LAK gives Sc₄ZrO₄ [I4/m] a mean density of states in a window of roughly ±0.2 eV centred on E_F of 0.419 states/eV per atom.
DFT (r2SCAN) predicts that YIr₂Ga₂ [I4/mmm] has an yttrium electric field gradient (V_zz) of 10.8 ×10²¹ V/m², a η of the EFG at Y of 0.00, a gallium electric field gradient (V_zz) of -1.75 ×10²¹ V/m², a η of the EFG at Ga of 0.00, a magnitude of the Ga quadrupole coupling constant of 7.23 MHz and a highest nuclear quadrupole resonance frequency of gallium of 3.61 MHz.
rVV10 gives TlCl₂Br [Cm] a bulk modulus K of 14 GPa.
DFT (r2SCAN) gives Sc₂Zr₄Ge₃C₃ [C2/c] a scandium 3d density of states at the Fermi energy per eV per scandium atom of 0.32, a zirconium 4d density of states at the Fermi energy per eV per zirconium atom of 0.45, a germanium 4s density of states at the Fermi energy per eV per germanium atom of 0.009, a germanium 4p density of states at the Fermi energy per eV per germanium atom of 0.11 and a carbon 2p density of states at the Fermi energy per eV per carbon atom of 0.045.
hybrid DFT (HSE06) gives a (001)-oriented Tl₃PS₄ surface [Pnma] (S-terminated, with 2 Tl beneath, from the bulk band edges) a valence band maximum below the vacuum level of 5.25 eV.
DFT (r2SCAN) predicts that Cs₂SnH₄F₁₀ [P2₁/c] has a calculated minimum direct energy gap of 6.82 eV and a calculated band gap in the presence of spin-orbit coupling of 6.81 eV.
hybrid DFT (HSE06) gives Ca₅Sn₂ [Cccm] a calculated bandgap energy of 0.09 eV.
MACE-MPA-0 (machine-learned potential) gives Mg2PbSnSe4 [Pmm2] a softest optical mode frequency at q = 0 (negative if unstable) of -65.42 cm^-1.